[TM] tetragonal Rh₃IrAl₄ [P4/mmm]: cell volume V (8 atoms) = 105.6 Å³, volume per atom = 13.19 Å³
[LDA] hexagonal Zr₄LiC₂Bi [P6̄m2]: unit cell volume (Z = 1) = 143.8 Å³, volume per atom = 17.98 Å³
[PBEsol] In2TaNbO8 [P2]: unit cell volume = 145.0 Å³, number of formula units Z = 1
[CHGNet 0.3.0 (machine-learned potential)] FePt2Ni [Cmmm]: unit-cell volume = 108.0 Å³, number of atoms in the cell = 8, volume per atom = 13.50 Å³
[r2SCAN] rhombohedral Mg₂Cd₄ZnSe₇ [R3m]: volume of the unit cell (hexagonal axes) = 1142 Å³, number of formula units Z = 3, volume per atom = 27.20 Å³
[WC] tetragonal NaLaSn₂S₆ [P4/mmm]: conventional cell volume = 250.4 Å³, number of atoms in the cell = 10
[TPSS] InSb: cell volume V = 287.8 Å³, number of atoms in the cell = 8, volume per atom = 35.97 Å³
[HSE06] Pb4SnTe5 [I4/mmm]: conventional cell volume (Z = 2) = 682.8 Å³, volume per atom = 34.14 Å³
[r2SCAN] CsErP2O7 [P21/c]: unit cell volume = 728.2 Å³, number of formula units Z = 4, volume per atom = 16.55 Å³
[HSE06+D3] monoclinic HfZrS₄ [P2/m]: unit cell volume = 278.4 Å³, number of atoms in the cell = 12
[LDA] tetragonal MgCu₃ [I4/mmm]: volume of the unit cell (Z = 2) = 98.66 Å³
[HSE12s] CuAg [I41/amd]: unit cell volume = 121.4 Å³, number of atoms in the cell = 8, volume per atom = 15.17 Å³
[r2SCAN] LaAuPb5 [P4/mmm]: unit cell volume (7 atoms) = 208.4 Å³, volume per atom = 29.77 Å³
[HISS] Sc2PdPtZn [Cm]: unit-cell volume = 180.8 Å³, number of formula units Z = 2
[optB88-vdW] tetragonal SiSn [I4̄m2]: unit cell volume = 92.56 Å³, number of formula units Z = 2
[r2SCAN] tetragonal Mn₈Ir₂Pt₇Ga₂ [I4mm]: conventional cell volume = 569.6 Å³, number of formula units Z = 2
[PBEsol] orthorhombic Sc₄Bi₂AsTe [Cmmm]: cell volume (Z = 2) = 386.9 Å³, volume per atom = 24.18 Å³
[r2SCAN] L21 Ru₂CrGe: cell volume V (Z = 4) = 212.2 Å³, volume per atom = 13.26 Å³
[mBEEF] hexagonal WAl₅ [P6₃22]: volume of the unit cell = 179.2 Å³, number of formula units Z = 2
[r2SCAN] aragonite-type LaBO₃: volume of the conventional unit cell = 248.0 Å³, number of formula units Z = 4
[r2SCAN] Y4Zr4Pb3Sb [I4mm]: cell volume V (24 atoms) = 638.5 Å³
[r2SCAN] tetragonal V₂MoNi [P4/mmm]: volume of the conventional unit cell (Z = 1) = 52.43 Å³
[PBEsol] monoclinic Ca₂LaInSe₄ [P2/m]: volume of the conventional unit cell (8 atoms) = 219.2 Å³
[optPBE-vdW] tetragonal CdSn₄Se₅ [I4/mmm]: volume of the conventional unit cell = 554.7 Å³, number of formula units Z = 2, volume per atom = 27.73 Å³
[r²SCAN+rVV10] Ba2NiNpS5 [Cmc21]: cell volume V (36 atoms) = 920.2 Å³
[r2SCAN] rhombohedral IrPt₄ [R3̄m]: unit cell volume (hexagonal axes) = 227.6 Å³, number of atoms in the cell = 15
[PET-OMat-S (machine-learned potential)] rock-salt BaTe [Fm-3m]: cell volume V (8 atoms) = 356.5 Å³
[rev-vdW-DF2] InSbTe3 [R3m]: cell volume V (hexagonal axes) = 479.5 Å³, number of formula units Z = 3, volume per atom = 31.97 Å³
[HSE06] rhombohedral Cu₅In [R32]: cell volume (hexagonal axes) = 244.1 Å³, number of atoms in the cell = 18, volume per atom = 13.56 Å³
[r²SCANh] CdZn4Te5 [I-4]: conventional cell volume = 594.4 Å³, number of atoms in the cell = 20
[r2SCAN] AlIrO4 [I41md]: conventional cell volume = 233.8 Å³, number of atoms in the cell = 24
[vdW-DF3-opt2] orthorhombic KAgO [Cmme]: unit cell volume = 238.3 Å³, number of formula units Z = 4, volume per atom = 19.86 Å³